Simulation summary

At the PET-OMAD-S (machine-learned potential) level, TaVRe [Imma] shows a unit cell volume of 184.1 Å³ and a number of formula units Z of 4.
According to DFT (LDA), BeMg2Te3 [Cmc21] has a unit cell volume (24 atoms) of 677.3 Å³ and a volume per atom of 28.22 Å³.
According to r2SCAN+rVV10, NaTlS3 [P-1] has a unit cell volume (10 atoms) of 242.0 Å³ and a volume per atom of 24.20 Å³.
At the r2SCAN+rVV10 level, MgInF5 [C2/c] shows a unit cell volume (Z = 4) of 362.0 Å³.
At the DFT-r2SCAN level, MnRh4In3 [P4/mmm] shows a unit cell volume of 126.9 Å³ and a number of atoms in the cell of 8.
At the DFT-HSE06 level, Au3GaAlSb5 [R3m] shows a unit cell volume (hexagonal axes, 30 atoms) of 872.6 Å³.
At the DFT-PBE level, Be [P63/mmc] shows a unit cell volume of 15.80 Å³ and a number of atoms in the cell of 2.
According to PET-MAD-S 1.6 (machine-learned potential), MgCd2ZnSe4 [Pm] has a unit cell volume of 212.9 Å³, a number of atoms in the cell of 8 and a volume per atom of 26.61 Å³.
At the PET-MAD-S 1.6 (machine-learned potential) level, CaZrCl6 [Fm-3m] shows a unit cell volume of 1129 Å³ and a number of formula units Z of 4.
At the revTPSS level, β′-AgZn [Pm-3m] shows a unit cell volume of 30.16 Å³, a number of atoms in the cell of 2 and a volume per atom of 15.08 Å³.
According to PET-MAD-S 1.6 (machine-learned potential), InGaSbAs [R3m] has a unit cell volume (hexagonal axes) of 345.9 Å³ and a number of formula units Z of 3.
According to r2SCAN+U+rVV10, Ca2FeTeCl4 [P-3m1] has a unit cell volume (16 atoms) of 441.1 Å³ and a volume per atom of 27.57 Å³.
At the r2SCAN+rVV10 level, Sr3PbS4 [Pm-3m] shows a unit cell volume of 215.6 Å³, a number of formula units Z of 1 and a volume per atom of 26.95 Å³.
According to DFT-r2SCAN, CuO [P42/mmc] has a unit cell volume of 43.15 Å³, a number of atoms in the cell of 4 and a volume per atom of 10.79 Å³.
At the DFT-PBEsol level, Zn8SnGe3O16 [Cm] shows a unit cell volume of 605.7 Å³, a number of formula units Z of 2 and a volume per atom of 10.82 Å³.
According to PET-OMat-S (machine-learned potential), Sb4Te3 [R-3m] has a unit cell volume (hexagonal axes, 21 atoms) of 706.4 Å³ and a volume per atom of 33.64 Å³.
At the DFT-PBE level, RbNaO [P4/nmm] shows a unit cell volume of 112.9 Å³ and a number of formula units Z of 2.
At the LAK level, SrPb [Cmcm] shows a unit cell volume (Z = 4) of 310.1 Å³.
According to GFN1-xTB (tight binding), GaAl2As3 [P3m1] has a unit cell volume (6 atoms) of 134.6 Å³ and a volume per atom of 22.43 Å³.
At the DFT-r2SCAN level, AgPt2F11 [I4/mcm] shows a unit cell volume (Z = 4) of 815.9 Å³ and a volume per atom of 14.57 Å³.
According to DFT-PBEsol, TaNb2Mo5 [Fmmm] has a unit cell volume (32 atoms) of 513.9 Å³.
At the DFT-r2SCAN level, Pa2O [I41/amd] shows a unit cell volume (Z = 4) of 221.3 Å³ and a volume per atom of 18.44 Å³.
At the rev-vdW-DF2 level, VSCl [C2/m] shows a unit cell volume of 217.9 Å³ and a number of atoms in the cell of 12.
According to MACE-MPA-0 (machine-learned potential), HCrO2 [I4/m] has a unit cell volume of 331.4 Å³, a number of formula units Z of 8 and a volume per atom of 10.36 Å³.